Calculated properties

Calculations on Cs₂KGaP₂ in Ibam, no. 72 with r²SCAN+rVV10 yield an electron effective mass mn* (density of states) of 0.24 m_0, an effective conduction band density of states (300 K) of 2.9e+18 cm^-3, an energy separation to the next conduction band of 0.14 eV, a hole effective mass of 1.3 m_0, a density of states effective mass of holes of 2.8 m_0 and an effective density of states in the valence band at 300 K of 1.2e+20 cm^-3.

With r²SCAN+rVV10, we obtain for the Ir(001)/BeO(101̄0) interface (remark: this method failed a lab check: a work of adhesion's change between two substrates) an interface separation energy of 0.970 J m-2, a min(W_sep, 2γ_metal) of 0.969 J m-2 and a wetting angle θ of 137 °.

With DFT-r2SCAN, we obtain for SmPt₄In in F4̄3m, no. 216 a wavelength at the reflectance minimum of 690 nm and a reflectance at the dip of 53 %.

Calculations on La₈CoIn₂ in C2/m, no. 12 with DFT-r2SCAN yield a largest sphere-integrated spin magnetic moment of 0.62 μ_B.

With DFT-r2SCAN, we obtain for Pt₂RhGa in Fmmm, no. 69 a PDOS(EF) of platinum 5d orbitals per eV per atom of Pt of 0.55, a PDOS(EF) of rhodium 4d orbitals per eV per atom of Rh of 1.08, a PDOS(EF) of gallium 4s orbitals per eV per atom of Ga of 0.057 and a PDOS(EF) of gallium 4p orbitals per eV per atom of Ga of 0.13.

With r²SCAN+rVV10, we obtain for UOIBr in Pc a me*[010] of 3.6 m_0 and an effective electron mass in the c direction of 3.6 m_0.

Calculations on a freestanding sheet of InGaSTe with DFT-HSE06 (remark: doubtful) yield an ionization potential (IP) of 5.6 eV.

Calculations on an interstitial H atom in InAsSe₃ in C2/m, no. 12 with DD-RSH-CAM yield a (+/-) transition level above the valence band of 0.91 eV and a (+/-) transition level below the conduction band of 0.30 eV.

With DFT-PBEsol, we obtain for Sn₄PbGe₃Se₂Te₆ in Pm, no. 6 a ΔEf of -0.2 eV atom⁻¹.

Calculations on Cs₂CuICl₆ in I4/mmm, no. 139 with DFT-r2SCAN yield a bandgap (r2SCAN, SOC not included) of 0.35 eV.

Calculations on Y₂Sc₃Rh₂ in C2/m, no. 12 with DFT-r2SCAN yield a plasma energy of 2.39 eV, a vF,rms of 2.30 ×10⁵ m/s, a product of electrical resistivity ρ and carrier mean free path λ of 21.3 ×10⁻¹⁶ Ω m², a lowest plasma frequency ωp of 2.03 eV, an ωp,max of 2.68 eV and a resistivity scaling figure of merit ρλ for the best axis of 17.3 ×10⁻¹⁶ Ω m².

With r²SCAN+rVV10 shifted to the HSE06 gap, we obtain for C6H6NNaO3S in P21/c a long-wavelength refractive index of 1.72, an ε_inf of 2.94, an index of refraction at 589 nm of 1.76, a birefringence Δn at long wavelengths of 0.140, a birefringence at 589 nm of 0.160 and a V-number of 23.

Calculations on the (001) surface of NiGa2O4 in P4122 (ending in half a plane of Ga over NiGaO4) with r²SCAN+U yield a theoretical surface band gap of 2.00 eV.

With DFT-HSE06, we obtain for a H substitutional on O in a-WO₃ (remark: this method missed its lab check; a learned potential made the glass) a standard deviation over sites of the vertical charge transition level above the VBM, charge 0 to +1 of 0.22 eV.

Calculations on CsHI₂ in I4/mcm, no. 140 with DFT-PBEsol (remark: without LO-TO splitting) yield a highest optical phonon frequency at Γ of 903 1/cm.

With r²SCAN+rVV10, we obtain for LiPbInCl₆ in P3̄1c, no. 163 a Pb 6s electron count per atom (filled states) of 2.0, a normalized first moment of the occupied Pb 6s projected density of states about the VBM of -5.85 eV, a Pb 6p electron count per atom (filled states) of 1.2, an In 5s electron count per atom (filled states) of 0.8, a normalized first moment of the occupied In 5s projected density of states about the VBM of -6.42 eV and an In 5p electron count per atom (filled states) of 1.4.

With r²SCAN shifted to the HSE06 gap, we obtain for Cs₂I₃O₈(IO₃) in P6₃, no. 173 a long-wavelength refractive index of 1.95, an ε_inf of 3.79, an index of refraction at 589 nm of 2.00, a birefringence Δn at long wavelengths of 0.088, a birefringence at 589 nm of 0.100 and a V-number of 23.

Calculations on InGaF6 in R-3 with DFT-PBEsol (remark: doubtful) yield a linear expansion coefficient α∥c at 300 K of -1.861 ppm/°C.

With DFT-r2SCAN, we obtain for chalcopyrite BeSnP₂(2 1 1) surface (remark: may be polar) a surface energy σ of 1.1 J m-2.

With DFT-r2SCAN, we obtain for Bi₆O₅F₈ in P1, no. 1 a CB effective mass me* at 3° from the a* direction of 0.45 m_0, a me* at 4° from c of 0.63 m_0 and an electron effective mass at 3° from the b axis of 1.8 m_0.

Calculations on Na₂LiRhH₄ in Cmcm, no. 63 with DFT-r2SCAN yield a theoretical minimum vertical gap between the valence and conduction bands of 0.97 eV.

With DFT-r2SCAN, we obtain for CaIn4 in C2/m a V/N of 28 Å3/atom.

With DFT-r2SCAN, we obtain for MgHgSi₂As₄ in I4̄, no. 82 a mass-specific heat capacity at 300 K of 0.311 J/(g K).

Calculations on CuMg4O5 in C2/m (at 600 K) with DFT-r2SCAN yield a third- to second-order force ratio F3/F2 in percent at classical thermal displacements of 20, a percent of heat-carrying phonon scattering due to four-phonon processes of 16 and a 100 × κC/(κP + κC) of 12.